First-principles data

r2SCAN+rVV10 shifted to the HSE06 gap predicts that CoAu2(CN)8·8H2O (P-1, triclinic) has an onset of direct absorption at 1 per μm of 4.41 eV, a theoretical onset above band gap of 0.37 eV, an onset of direct absorption at 10 per μm of 6.49 eV, a direct absorption at 589 nm of 0.00 per μm and an efficiency of an ideal solar cell 0.5 μm thick by direct absorption of 0.0 %.
r2SCAN meta-GGA predicts that La2PdCu3 (Pmm2) has a volume of 21.1 Å³ per atom.
r2SCAN+rVV10 predicts that Cu2BeSiTe4 (I-42m, tetragonal) has a quadrupole coupling size (Be) of 0.062 MHz, a highest NQR line (Be) of 0.031 MHz, a field gradient Vzz (Si) of 0.50 ×10²¹ V/m², a field gradient's asymmetry (Si) of 0.00, a field gradient Vzz (Te) of 43.5 ×10²¹ V/m² and a field gradient's asymmetry (Te) of 0.44.
r2SCAN meta-GGA gives La6Ge3S14 (P3, trigonal) an elastic constant (C11) of 102 GPa, an elastic constant (C12) of 39.5 GPa, an elastic constant (C13) of 48.8 GPa, an elastic constant (C33) of 98.6 GPa, an elastic constant (C44) of 35.3 GPa and an elastic constant (C14) of 0.5 GPa.
r2SCAN meta-GGA predicts that HfIn (C2/m) has a states at the Fermi level per eV per atom of its element (Hf 5d) of 0.67, a states at the Fermi level per eV per atom of its element (In 5s) of 0.054 and a states at the Fermi level per eV per atom of its element (In 5p) of 0.22.
r2SCAN with HSE06 band edges gives a sodium-site vacancy (V_Na) in NaBS2O8 (P2/c, monoclinic) (remark: further charges may be stable) a unpaired electrons (charge 0) of 1 and a unpaired electrons (charge -1) of 0.00.
r2SCAN+rVV10 gives HfGe2MoTe3O2F16 (P1, triclinic) a bulk modulus of 21 GPa.
MN15-L predicts that NaMgAsI6 (P312, trigonal) has a mean electron mass of 0.68 electron masses.
r2SCAN meta-GGA predicts that a manganese substitutional on scandium (Mn_Sc) in Y-Sc-Pt compound YSc2Pt9 (P4/mmm, tetragonal) (site fraction 1/4) has a density of states within about 0.4 eV of the Fermi level of 0.667 states/eV per atom, a spin polarisation near the Fermi level of 4.45 %, a net spin moment of the cell of 4.949 μB and a largest spin moment on one atom of 4.275 μB.
r2SCAN meta-GGA gives cubic perovskite BaRuO3 (Pm-3m) an interband ε2 (0.5 eV) of 3.6, an interband ε2 (0.75 eV) of 1.7, an interband ε2 (1 eV) of 0.88, an interband ε2 (1.25 eV) of 0.62, an interband ε2 (1.5 eV) of 0.58 and an interband ε2 (2 eV) of 1.1.
r2SCAN+rVV10 predicts that TlCa3I8 (thallium calcium iodide) (R-3m, rhombohedral) has a plasma frequency of 1.23 eV, a rms Fermi velocity of 2.65 ×10⁵ m/s, a resistivity times mean free path of 88.6 ×10⁻¹⁶ Ω m², a lowest plasma frequency of 0.93 eV, a highest plasma frequency of 1.36 eV and a resistivity times mean free path along best axis of 73.9 ×10⁻¹⁶ Ω m².
HSE06 hybrid DFT gives a fluorine substitutional on sulfur (F_S) in AgHg2GaS4 (silver mercury gallium sulfide) (I-42m, tetragonal) a transition level above valence band (+1/0) of 1.19 eV and a transition level below conduction band (+1/0) of 0.00 eV.